Cs2SbBr6 (R-3m, No. 166) by r2SCAN → unit-cell volume (hexagonal axes) 1992 Å³, number of formula units Z 6, volume per atom 36.89 Å³
face-centered cubic zirconium by PBEsol → unit-cell volume 88.88 Å³, number of atoms in the cell 4
MoIr3 (P-6m2) by PET-MAD-S 1.6 (machine-learned potential) → unit-cell volume 58.28 Å³, number of formula units Z 1
PdTlH2F8 (P-1, No. 2) by r2SCAN+rVV10 → unit-cell volume (12 atoms) 134.0 Å³
Ag2Au3 (C2/m, No. 12) by SevenNet-l3i5 (machine-learned potential) → unit-cell volume 180.8 Å³, number of atoms in the cell 10
PbSi7C8 (P3m1, No. 156) by PBE → unit-cell volume 182.3 Å³, number of atoms in the cell 16
Sn2CuRh2 (Pmma, No. 51) by r2SCAN+rVV10 → unit-cell volume 170.0 Å³, number of atoms in the cell 10
dibarium nitride (Fd-3m, No. 227) by r2SCAN+rVV10 → unit-cell volume (Z = 16) 1599 Å³
Sn2Nb3Ta (Amm2, No. 38) by PBEsol → unit-cell volume 224.2 Å³, number of formula units Z 2, volume per atom 18.68 Å³
Ag2TmTbO4 (P-3m1, No. 164) by r2SCAN → unit-cell volume 129.8 Å³, number of atoms in the cell 8
AlK2LiCl6 (Fm-3m, No. 225) by SevenNet-0 (machine-learned potential) → unit-cell volume 968.2 Å³, number of formula units Z 4, volume per atom 24.21 Å³
potassium nickel trichloride (Imma, No. 74) by r2SCAN+U → unit-cell volume 447.4 Å³, number of formula units Z 4, volume per atom 22.37 Å³
A15 Nb3Sb by PBE → unit-cell volume (Z = 2) 148.1 Å³, volume per atom 18.52 Å³
Co3Ag2Cu2 (C2/m) by PBEsol → unit-cell volume (Z = 2) 175.9 Å³
Ti2CuAl (I4/mmm) by EAM (force field) → unit-cell volume (Z = 2) 128.8 Å³
lithium aluminum sulfate (Cm, No. 8) by r2SCAN → unit-cell volume 284.9 Å³, number of atoms in the cell 24